First-principles data

Task: estimate the r2SCAN with HSE06 band edges result for Eu_Ag in silver aluminum oxide [P6_3/mmc, no. 194] (remark: further charges may be stable).
Answer: E_ZPL (electron capture, initial charge +2) 1.65 eV, relaxation energy for electron capture in charge state +2 0.32 eV, mean energy of the phonons coupled to electron capture by a center of charge +2 75 meV, lower bound on the electron–phonon coupling strength (Huang–Rhys S) for electron capture at defect charge +2 4.2, classical electron capture barrier for charge state +2 1.39 eV and vertical emission energy for radiative electron capture by the +2 state 1.33 eV

Task: estimate the r2SCAN meta-GGA result for NbV2C2Se2 [P-3m1, no. 164].
Answer: heat of formation -0.7 eV atom⁻¹

Task: estimate the r2SCAN meta-GGA result for Ce2Ir2Pb [P4/mbm, no. 127].
Answer: Ce–Ir nearest-neighbor distance 2.84 angstrom and Ir–Pb nearest-neighbor distance 3.04 angstrom

Task: estimate the r2SCAN+rVV10 result for CuAuSe2 [C2/m].
Answer: imaginary part of the dielectric constant due to interband transitions at 0.5 eV 0.07, imaginary part of the dielectric constant due to interband transitions at 0.75 eV 5.9, imaginary part of the dielectric constant due to interband transitions at 1 eV 29, imaginary part of the dielectric constant due to interband transitions at 1.25 eV 29, imaginary part of the dielectric constant due to interband transitions at 1.5 eV 18 and imaginary part of the dielectric constant due to interband transitions at 2 eV 17

Q: What does r2SCAN + spin-orbit coupling give for ScZrNi10 [Pmmm, no. 47]?
A: The magnetic hardness parameter √(K/(μ₀M_s²)) is 1.77, the upper limit of the energy product is 13 kJ/m³ and the spin magnetization is 0.26 T.

Q: What does r2SCAN meta-GGA give for Pt2AuGa2 [P4/mbm, no. 127]?
A: The ρλ figure of merit along the worst transport axis is 20.4 ×10⁻¹⁶ Ω m².

Q: What does r2SCAN with HSE06 band edges give for Mg on Er's site in ErPO4 [I41/amd] (remark: further charges may be stable)?
A: The unpaired electron count excluding 4f shells at charge 0 is 1 and the unpaired electron count excluding 4f shells at charge -1 is 0.00.

Q: What does r2SCAN meta-GGA give for AgNbS4 [P1, no. 1]?
A: The second-order elastic constant C11 is 133 GPa, the second-order elastic constant C12 is 11.5 GPa, the second-order elastic constant C13 is 15.4 GPa, the second-order elastic constant C22 is 49.0 GPa, the second-order elastic constant C23 is 30.3 GPa and the second-order elastic constant C33 is 55.8 GPa.

Task: estimate the r2SCAN meta-GGA result for Sr2Pd4InGe3 [P-4m2, no. 115].
Answer: Pd 4d orbital occupancy per atom 9.3, centre of gravity of the occupied Pd 4d states with respect to the Fermi energy -3.40 eV, In 5s orbital occupancy per atom 1.3, centre of gravity of the occupied In 5s states with respect to the Fermi energy -5.62 eV, In 5p orbital occupancy per atom 2.1 and centre of gravity of the occupied In 5p states with respect to the Fermi energy -2.97 eV

Q: What does r2SCAN meta-GGA give for Ga2Si2O7 [P2_1/c, no. 14]?
A: The electron DOS mass mde is 0.41 m_e, the Nc at 300 K is 6.5e+18 cm⁻³, the E_CB2 − E_CB1 is 1.80 eV, the hole effective mass is 6.5 m_e, the m*_DOS,h is 16 m_e and the effective density of states in the valence band at 300 K is 1.6e+21 cm⁻³.

Task: estimate the HSE06 hybrid DFT result for Co_Si in a-SiNO (atomic ratio Si:N:O = 36.4:18.2:45.5) (mean across sites) (remark: this method missed its lab check in oxides; a learned potential made the glass; HSE06 spreads holes too much in silica).
Answer: vertical transition level (0 → -1) relative to the valence band maximum 2.13 eV, E_CBM − ε_vert(0→-1) 3.40 eV, vertical transition level (-1 → -2) relative to the valence band maximum 4.23 eV, E_CBM − ε_vert(-1→-2) 1.22 eV, vertical transition level (-2 → -1) relative to the valence band maximum 2.20 eV and E_CBM − ε_vert(-2→-1) 3.26 eV

Q: What does r2SCAN meta-GGA give for Na5PuO6 [C2/m, no. 12]?
A: The heat of formation is -2.2 eV atom⁻¹.

Task: estimate the AM05 result for LiScAlBiO6 [R3] (+1.5% uniaxial strain along [1-100]).
Answer: E_strain 1.240 meV/atom and axial stress under uniaxial loading (tensile positive) 2.505 GPa

Task: estimate the HSE06 + spin-orbit coupling result for electrons in Ba2Nb6O15(TeO3)2 [C2/m].
Answer: Seebeck coefficient S at T = 600 K and doping concentration 1e+18 cm⁻³ -727 uV/K, Seebeck coefficient S at T = 600 K and doping concentration 1e+19 cm⁻³ -529 uV/K, Seebeck coefficient S at T = 600 K and doping concentration 1e+20 cm⁻³ -334 uV/K and Seebeck coefficient S at T = 600 K and doping concentration 1e+21 cm⁻³ -148 uV/K

Task: estimate the r2SCAN+rVV10 result for a sheet of SnGeS2Se2 [P2_1/m, no. 11] (1 ML).
Answer: cleaving energy 0.3 J/m^2

Task: estimate the r2SCAN+rVV10 result for Cs5AgSb2 [R-3m, no. 166].
Answer: energy above the hull (EAH) 0.0 meV/atom, cohesive energy of the solid 2.13 eV atom⁻¹, calculated density 4.72 g/cm3 and ΔHf (incl. SOC) -0.553 eV atom⁻¹

Task: estimate the r2SCAN+rVV10 result for RbHg2PaBr6 [P2_1/c, no. 14].
Answer: energy above the hull (EAH) 91 meV/atom, cohesive energy of the solid 3.10 eV atom⁻¹, calculated density 5.27 g/cm3 and ΔHf (incl. SOC) -1.280 eV atom⁻¹

Q: What does r2SCAN meta-GGA give for AgCu2GaS4 [Pmn2_1, no. 31] (ε_[001] = -2%, uniaxial)?
A: The power reflection coefficient at 589 nm is 3.750 %, the refractive index at 589 nm is 1.268, the extinction coefficient k at 589 nm is 0.355, the refractive index at 193 nm is 2.256 and the extinction coefficient k at 193 nm is 1.361.

Task: estimate the r2SCAN meta-GGA result for La2MnPd4Ge3 [P-4m2].
Answer: maximum sphere-projected spin moment 4.05 μB

Task: estimate the r2SCAN meta-GGA result for Hf_Sn in IrSn [P-3m1, no. 164] (on 1 of 18 sublattice sites).
Answer: near-Fermi-level density of states (DOS, window half-width ≈ 0.4 eV) 0.399 states/eV per atom

Task: estimate the PET-OMat-S (machine-learned potential) result for Mo2IrSi3 [P4/mmm, no. 123] (biaxial ε∥ = +2%, (110) plane).
Answer: V/N 14 Å3/atom

Task: estimate the HISS result for Sn4PbSi3 [R3m].
Answer: B0 58 GPa

Task: estimate the r2SCAN meta-GGA result for W2Mn2Fe2GaAl [P-4m2, no. 115].
Answer: total DOS at the Fermi energy calculated with SOC 0.29 per eV per atom

Q: What does r2SCAN meta-GGA give for Np2Rh3As [R-3m, no. 166]?
A: The maximum on-site magnetic moment is 3.50 μB, the saturation magnetic polarisation Js is 0.00 T, the absolute DOS spin polarization at EF is 0.00 % and the energy gain of the FM state over the most stable alternative spin configuration is -13 meV per magnetic atom.

Task: estimate the GGA-PBEsol result for ScW5 [P2/m].
Answer: V/N 16 Å3/atom

Q: What does optB88-vdW give for NaCaB5O6(OH)6·5H2O [P-1]?
A: The a is 6.608 angstrom, the lattice parameter b is 8.712 angstrom, the c is 12.784 angstrom, the lattice angle α is 105.34 °, the lattice angle β is 90.54 ° and the lattice angle γ is 108.25 °.

Q: What does r2SCAN meta-GGA give for LiMgRhH6 [P-43m]?
A: The energy above the hull (EAH) is 0.0 meV/atom, the cohesive energy of the solid is 2.93 eV atom⁻¹ and the calculated density is 3.22 g/cm3.

Task: estimate the r2SCAN+rVV10 result for AgCuSnTe3 [P2_1/m, no. 11].
Answer: electric field gradient Vzz at Ag 1.54 ×10²¹ V/m², EFG asymmetry (Ag) 0.89, electric field gradient Vzz at Cu 3.86 ×10²¹ V/m², EFG asymmetry (Cu) 0.17, size of the Cu NMR quadrupolar coupling CQ 20.5 MHz and highest NQR transition frequency for Cu 10.3 MHz

Q: What does r2SCAN+rVV10 shifted to the HSE06 gap give for CsHgGeSe3 [C2/m, no. 12]?
A: The theoretical onset energy in excess of the band gap Eg is 0.34 eV, the photon energy hν at the 10 per micron onset of direct absorption is 3.01 eV, the direct optical absorption coefficient α at λ = 589 nm is 0.00 per μm and the ideal PCE at 0.5 μm absorber thickness (direct transitions only) is 11.2 %.

Task: estimate the GGA-PBEsol result for Ba3La3As2PSe3 [Cm] (remark: doubtful).
Answer: one-third of the trace of the high-frequency dielectric tensor 9.947 and long-wavelength refractive index n∞ averaged over polarisation directions 3.154

Task: estimate the r2SCAN+U result for the (111) surface of Y2MgMnO6 [C2/m] (ending in O over O and O).
Answer: local magnetic moment of the topmost Mn atoms 2.47 μB

Q: What does r2SCAN+rVV10 give for Rb4NaCe3Te8 [R-3m]?
A: The heat of formation is -1.4 eV atom⁻¹.